{"formula": "F1 Ga2 Lu1 Mg1 S6 Sr1", "sg": "P312, #149", "xc": "an estimate of Ce³⁺'s light (r2SCAN+U ΔSCF and a learned potential's force constants)", "estimated Ce³⁺ Stokes shift [eV]": 0.27, "predicted full width at half maximum of each of the two Ce³⁺ emission sub-bands at 300 K [meV]": 207}
{"formula": "Ag1 Cl6 Cs2 Y1", "sg": "Fm-3m, #225", "xc": "r2SCAN+rVV10", "E_above_hull [meV atom⁻¹]": 0.0, "cohesive energy (E_coh) [eV/atom]": 3.93, "density [g/cm3]": 3.74}